Formula & Space group & System & Functional & Remark & Result \\
\hline
Bi2Si2O7 & Fd-3m, no. 227 & - & MACE-MPA-0 (machine-learned potential) & - & volume 11.2 Å³ per atom \\
SrZnIn3 & I4mm & - & DFT (r2SCAN) & - & bulk modulus 47 GPa \\
TaAgAl & I4mm, no. 107 & - & PET-OMat-S (machine-learned potential) & - & lowest optical phonon at the zone centre (negative if imaginary) 91.77 cm⁻¹ \\
Ba6RuAu & R-3, no. 148 & - & DFT (r2SCAN) & - & elastic constant (C11) 22.2 GPa; elastic constant (C12) 7.1 GPa; elastic constant (C13) 7.0 GPa; elastic constant (C33) 28.5 GPa; elastic constant (C44) 7.3 GPa; elastic constant (C14) -1.9 GPa \\
TaSbO5 & C2/c, no. 15 & - & r2SCAN shifted to the HSE06 gap & - & onset of direct absorption at 1 per μm 5.13 eV; theoretical onset above band gap 0.74 eV; onset of direct absorption at 10 per μm 5.86 eV; direct absorption at 589 nm 0.00 per μm; efficiency of an ideal solar cell 0.5 μm thick by direct absorption 0.0 % \\
WAg & Pm-3m, no. 221 & - & DFT (LDA) & - & density of states within about 0.2 eV of the Fermi level 1.227 states/eV per atom; mean Fermi velocity 3.743 10⁵ m/s \\
Ti2MoAl2 & C2/m, no. 12 & - & DFT (r2SCAN) & - & field gradient Vzz (Ti) -2.41 ×10²¹ V/m²; field gradient's asymmetry (Ti) 0.95; quadrupole coupling size (Ti) 14.4 MHz; highest NQR line (Ti) 2.78 MHz; field gradient Vzz (Mo) -7.76 ×10²¹ V/m²; field gradient's asymmetry (Mo) 0.61 \\
NaBaP & P-62m, no. 189 & - & r2SCAN with spin–orbit coupling & - & valence spin splitting 0.00 meV; conduction spin splitting 0.00 meV \\
OsSi4Sb4 & P1 & - & PET-OMAD-S (machine-learned potential) & - & volume 22.6 Å³ per atom \\
Ca2ZnSn & P21/m, no. 11 & - & DFT (r2SCAN) & - & interband ε2 (3 eV) 9.2; interband ε2 (5 eV) 5.7 \\
C15 HfW2 & Fd-3m & - & PET-MAD-S 1.6 (machine-learned potential) & - & longitudinal speed of sound in a polycrystal 4.288 km/s; transverse speed of sound in a polycrystal 2.454 km/s; elastic Debye temperature 308.0 K \\
Ag2P2O7 & C2/m, no. 12 & - & DFT (r2SCAN) & - & energy above hull 9 meV/atom; cohesive energy 4.51 eV/atom; density 4.65 g/cm³ \\
AgIn & P4mm, no. 99 & Cmm2 symmetry before relaxation & SCAN & doubtful: it includes the strain energy of another functional's geometry & formation energy 0.02 eV per atom \\
EuHP4O12 & P-1, no. 2 & - & DFT (r2SCAN) & - & field gradient Vzz (H) 2.96 ×10²¹ V/m²; field gradient's asymmetry (H) 0.11; quadrupole coupling size (H) 0.205 MHz; highest NQR line (H) 0.159 MHz \\
ThSi2-type barium digermanide & - & - & DFT (r2SCAN) & - & plasma energy 2.7 eV; root mean square Fermi speed 0.45 ×10⁶ m/s; states of both spins at Fermi level 0.39 per eV per atom; electron phonon coupling lambda 0.84; transport electron phonon coupling 0.80; phonon energy below which half of the transport coupling lies 9.5 meV \\
Ti8FeAu3 & P4/mmm, no. 123 & - & DFT (r2SCAN) & - & states at the Fermi level 0.47 per eV per atom \\
TaNbO5 & Pnma, no. 62 & - & DFT (r2SCAN) & - & field gradient Vzz (Ta) 1.37 ×10²¹ V/m²; field gradient's asymmetry (Ta) 0.09; quadrupole coupling size (Ta) 105 MHz; highest NQR line (Ta) 22.5 MHz; field gradient Vzz (Nb) -1.50 ×10²¹ V/m²; field gradient's asymmetry (Nb) 0.52 \\
dysprosium(III) hydride & P-3c1, no. 165 & p-type conduction & r2SCAN with spin–orbit coupling & The undoped crystal's own electrons and holes change the coefficient by 10 μV/K or more up to 10¹⁹ per cm³ at 300 K, up to 10¹⁹ at 600 K and up to 10²⁰ at 900 K, and the second set's often at heavier doping and lower temperature too. Those values hang on the gap, and on giving electrons and holes the same relaxation time. r2SCAN can close a real gap. In the DFT code and without spin-orbit coupling, HSE06 gives these bands a gap of 0.22 eV & Seebeck coefficient at 600 K (doping 1e+18 per cm³) 16 μV/K; Seebeck coefficient at 600 K (doping 1e+19 per cm³) 47 μV/K; Seebeck coefficient at 600 K (doping 1e+20 per cm³) 88 μV/K \\
lanthanum yttriate & Ibca, no. 73 & - & DFT (r2SCAN) & - & theoretical band gap 4.22 eV \\
Mn2O(PO4) & C2/c, no. 15 & - & r2SCAN+U shifted to the HSE06 gap & - & theoretical onset above band gap 0.03 eV; onset of direct absorption at 10 per μm 2.13 eV; efficiency of an ideal solar cell 0.5 μm thick by direct absorption 24.7 % \\
Li3BN2 & P21/c & at 300 K & DFT (r2SCAN) & - & cubic forces at classical thermal displacements percent of harmonic 19; four phonon percent of heat carrying phonons scattering 20; tunnelling percent of conductivity 32 \\
Ba3Pt2 & R-3m, no. 166 & - & r2SCAN+rVV10 & - & states at Fermi level with spin-orbit coupling 0.36 per eV per atom \\
Na4Ti5O12 & C2/m, no. 12 & p-type conduction & HSE06 with spin–orbit coupling & - & Seebeck coefficient at 300 K (doping 1e+18 per cm³) 713 μV/K; Seebeck coefficient at 300 K (doping 1e+19 per cm³) 515 μV/K; Seebeck coefficient at 300 K (doping 1e+20 per cm³) 316 μV/K; Seebeck coefficient at 300 K (doping 1e+21 per cm³) 117 μV/K \\
ordered In0.5Al0.5Cl2 & Pnma, no. 62 & - & r2SCAN+rVV10 & - & gap slope with pressure -86.2 meV/GPa; theoretical gap slope with log volume 1.30 eV; theoretical least direct gap slope with log volume 1.45 eV; hydrostatic bulk modulus 15.1 GPa \\